Simulation summary

Hf2S (P63/mmc) by MACE-MPA-0 (machine-learned potential) → unit-cell volume 117.6 Å³, number of formula units Z 2, volume per atom 19.60 Å³